Simulation summary

CuScHfS4 (Imma), electrons
functional: HSE06+SOC
peak thermoelectric power factor per relaxation time at 300 K: 2.8 ×10¹⁰ W/(m K² s)
peak thermoelectric power factor per relaxation time at 600 K: 12 ×10¹⁰ W/(m K² s)
peak thermoelectric power factor per relaxation time at 900 K: 28 ×10¹⁰ W/(m K² s)

PdTeI2 (P-1), electrons
functional: HSE06+SOC
(PF/τ)_max (300 K, abs(S) ≥ 100 μV/K): 5.9 ×10¹⁰ W/(m K² s)
(PF/τ)_max (600 K, abs(S) ≥ 100 μV/K): 26 ×10¹⁰ W/(m K² s)

In₆Se₇ (P2₁/m), conduction electrons
functional: HSE06+SOC
peak thermoelectric power factor per relaxation time at 300 K: 5.3 ×10¹⁰ W/(m K² s)
peak thermoelectric power factor per relaxation time at 600 K: 17 ×10¹⁰ W/(m K² s)
peak thermoelectric power factor per relaxation time at 900 K: 29 ×10¹⁰ W/(m K² s)

CdCu₂GeSTe₃ (Cm), conduction electrons
functional: r²SCAN+SOC
remark: The undoped crystal's own electrons and holes change the coefficient by 10 μV/K or more up to 10¹⁸ per cm³ at 300 K, up to 10¹⁹ at 600 K and up to 10¹⁹ at 900 K, and the second set's often at heavier doping and lower temperature too. Those values hang on the gap, and on giving electrons and holes the same relaxation time. r2SCAN usually makes a gap too narrow. HSE06 gives these bands a gap of 0.66 eV
(PF/τ)_max (300 K, abs(S) ≥ 100 μV/K): 2.6 ×10¹⁰ W/(m K² s)
(PF/τ)_max (600 K, abs(S) ≥ 100 μV/K): 10 ×10¹⁰ W/(m K² s)

BiInS3 (P21/m), holes
functional: HSE06+SOC
peak thermoelectric power factor per relaxation time at 300 K: 23 ×10¹⁰ W/(m K² s)
peak thermoelectric power factor per relaxation time at 600 K: 43 ×10¹⁰ W/(m K² s)
peak thermoelectric power factor per relaxation time at 900 K: 59 ×10¹⁰ W/(m K² s)

N₂SSr₄ (Cmcm), conduction electrons
functional: r²SCAN+SOC
remark: The undoped crystal's own electrons and holes change the coefficient by 10 μV/K or more up to 10¹⁸ per cm³ at 900 K, and the second set's often at heavier doping and lower temperature too. Those values hang on the gap, and on giving electrons and holes the same relaxation time. r2SCAN usually makes a gap too narrow. HSE06 gives these bands a gap of 1.32 eV
peak thermoelectric power factor per relaxation time at 300 K: 2.2 ×10¹⁰ W/(m K² s)
peak thermoelectric power factor per relaxation time at 600 K: 5.9 ×10¹⁰ W/(m K² s)
peak thermoelectric power factor per relaxation time at 900 K: 9.9 ×10¹⁰ W/(m K² s)

AlIn₂P₃ (I-4m2), holes in the valence band
functional: HSE06+SOC
peak thermoelectric power factor per relaxation time at 300 K: 11 ×10¹⁰ W/(m K² s)
peak thermoelectric power factor per relaxation time at 600 K: 36 ×10¹⁰ W/(m K² s)
peak thermoelectric power factor per relaxation time at 900 K: 64 ×10¹⁰ W/(m K² s)

Na3AuO2 (P42/mnm), holes
functional: r²SCAN+SOC
remark: The holes are so heavy that they may hop rather than move in bands, which the calculation assumes
peak thermoelectric power factor per relaxation time at 300 K: 3.2 ×10¹⁰ W/(m K² s)
peak thermoelectric power factor per relaxation time at 600 K: 3.5 ×10¹⁰ W/(m K² s)
peak thermoelectric power factor per relaxation time at 900 K: 3.4 ×10¹⁰ W/(m K² s)

Rb2HgO2 (I4/mmm), electrons
functional: r²SCAN+SOC
peak thermoelectric power factor per relaxation time at 300 K: 18 ×10¹⁰ W/(m K² s)
peak thermoelectric power factor per relaxation time at 600 K: 43 ×10¹⁰ W/(m K² s)
peak thermoelectric power factor per relaxation time at 900 K: 63 ×10¹⁰ W/(m K² s)

F₆GaNb (R-3), holes in the valence band
functional: HSE06+SOC
peak thermoelectric power factor per relaxation time at 300 K: 17 ×10¹⁰ W/(m K² s)
peak thermoelectric power factor per relaxation time at 600 K: 30 ×10¹⁰ W/(m K² s)
peak thermoelectric power factor per relaxation time at 900 K: 31 ×10¹⁰ W/(m K² s)

lead zirconate (PbZrO₃) (P4mm), conduction electrons
functional: HSE06+SOC
peak thermoelectric power factor per relaxation time at 300 K: 2.5 ×10¹⁰ W/(m K² s)
peak thermoelectric power factor per relaxation time at 600 K: 6.8 ×10¹⁰ W/(m K² s)
peak thermoelectric power factor per relaxation time at 900 K: 12 ×10¹⁰ W/(m K² s)

BaCu₄S₃ (Cmcm), conduction electrons
functional: r²SCAN+SOC
remark: The undoped crystal's own electrons and holes change the coefficient by 10 μV/K or more up to 10¹⁸ per cm³ at 300 K, up to 10¹⁹ at 600 K and up to 10¹⁹ at 900 K, and the second set's often at heavier doping and lower temperature too. Those values hang on the gap, and on giving electrons and holes the same relaxation time. r2SCAN usually makes a gap too narrow. HSE06 gives these bands a gap of 0.88 eV
peak thermoelectric power factor per relaxation time at 300 K: 2.5 ×10¹⁰ W/(m K² s)
peak thermoelectric power factor per relaxation time at 600 K: 6.6 ×10¹⁰ W/(m K² s)
peak thermoelectric power factor per relaxation time at 900 K: 11 ×10¹⁰ W/(m K² s)